Compound & Symmetry & Case & lab value & Theory & Remark & Result \\
\hline
NaAgZn2Cl6 & C2/c & - & - & r2SCAN+rVV10 & - & electron mass (at 12° from the normal to the bc plane) 0.37 m_e; electron mass (along b) 0.40 m_e; electron mass (at 12° from c) 0.41 m_e \\
Sr$_{4}$Y$_{2}$Cu$_{4}$Fe$_{2}$O$_{15}$ & Fmmm & - & - & r2SCAN meta-GGA & - & Curie Weiss temperature -465 K \\
Ti$_{2}$CoPdCu$_{2}$Al$_{2}$ & P$\bar{4}$m2 & - & - & r2SCAN + spin-orbit coupling & - & orbital moments (spins along a, Co) 0.047 μB \\
PdIn4Ga & I41/amd & - & - & r2SCAN meta-GGA & - & resistivity times mean free path along worst axis 14.5 ×10⁻¹⁶ Ω m² \\
Y$_{2}$FeAu & P4/mmm & - & - & r2SCAN meta-GGA & - & nearest neighbours (Y–Fe) 3.04 Å; nearest neighbours (Y–Au) 3.09 Å \\
Y$_{2}$HfO$_{5}$ & Cmcm & - & - & r2SCAN meta-GGA & - & distance to the next valence band 0.27 eV \\
Ni$_{4}$Cu$_{3}$Zn & I4/mmm & -1.6% biaxial strain in the (100) plane & - & DFT (PBEsol) & - & volume 10.8 Å³ per atom \\
Fe$_{3}$Co$_{4}$ & R3m & - & - & r2SCAN meta-GGA & - & nearest neighbours (Fe–Co) 2.42 Å; nearest neighbours (Co–Co) 2.44 Å \\
Bi10Te3 & R-3m & - & - & r2SCAN meta-GGA & - & energy of formation 0.01 eV per atom \\
SeO$_{2}$ & Pmc2$_{1}$ & +1% biaxial strain in the (010) plane & unstrained SeO2 (P42/mbc): refractive index 1.76 (at 589 nm) & HSE06+D3 & - & onset of strong absorption (10 per μm) 5.652 eV; reflectance at 589 nm 9.732 %; refractive index at 589 nm 1.907; extinction coefficient at 589 nm 0.000; refractive index at 193 nm 2.392; extinction coefficient at 193 nm 0.880 \\
Na$_{2}$MgSnBr$_{6}$ & R3 & - & - & r2SCAN + spin-orbit coupling & - & valence spin splitting 14 meV; conduction spin splitting 6 meV; conduction spin splitting coefficient α 0.13 eV Å \\
Rb$_{4}$IrSbCl$_{12}$ & P4/mmm & - & - & r2SCAN+rVV10 & - & plasma frequency 0.80 eV; rms Fermi velocity 1.76 ×10⁵ m/s; resistivity times mean free path 136 ×10⁻¹⁶ Ω m²; lowest plasma frequency 0.38 eV; highest plasma frequency 0.95 eV; resistivity times mean free path along best axis 97.6 ×10⁻¹⁶ Ω m² \\
ordered Ba$_{0.5}$Ca$_{0.5}$V$_{2}$N$_{4}$ & P$\bar{3}$1m & - & - & r2SCAN meta-GGA & - & volume 13.9 Å³ per atom \\
Ba$_{3}$Si$_{6}$O$_{12}$N$_{2}$(11$\bar{2}$1) & P$\bar{3}$ & top layer N, then SiO & - & r2SCAN meta-GGA & - & surface energy 0.98 J/m² \\
Cr$_{4}$Mg$_{2}$CAs & P$\bar{3}$m1 & - & - & r2SCAN meta-GGA & doubtful & lowest optical phonon at the zone centre (negative if imaginary) 35.62 cm⁻¹ \\
Sr$_{3}$BiO & Pm$\bar{3}$m & - & - & DFT-LDA & - & lowest optical phonon at the zone centre (negative if imaginary) 82.41 cm⁻¹ \\
Ga$_{2}$SeS$_{2}$ & I4$_{1}$md & - & - & r2SCAN+rVV10 & - & electron mass (in the ab plane) 0.48 m_e; electron mass (along c) 0.54 m_e \\
ZnWN$_{2}$ & P6$_{3}$/mmc & - & - & DFT (PBEsol) & - & bulk modulus 289 GPa \\
La$_{4}$RhSi & C2/c & - & - & r2SCAN meta-GGA & - & interband ε2 (3 eV) 13; interband ε2 (5 eV) 6.9 \\
CsNa2VO4 & I-42m & - & - & r2SCAN meta-GGA & - & field gradient Vzz (O) 1.49 ×10²¹ V/m²; field gradient's asymmetry (O) 0.84; quadrupole coupling size (O) 0.923 MHz; highest NQR line (O) 0.251 MHz \\
K$_{2}$NaNpBr$_{6}$ & P2$_{1}$/c & - & - & r2SCAN+rVV10 & - & sizes of spin moments (with spin-orbit coupling, Np) 3.63 μB; net spin moment (with spin-orbit coupling) 3.88 μB per formula unit \\
Sr6MgZn5 & Cmmm & - & - & r2SCAN meta-GGA & - & states at the Fermi level 0.70 per eV per atom \\
FeRuP4 & P2/m & at 600 K & - & r2SCAN meta-GGA & - & lattice thermal conductivity (a) 20 W/(m K); lattice thermal conductivity (b) 23 W/(m K); lattice thermal conductivity (c) 19 W/(m K) \\
ordered PtI$_{0.5}$BrCl$_{1.5}$ & Cc & - & - & r2SCAN meta-GGA & - & energy of formation -0.51 eV per atom \\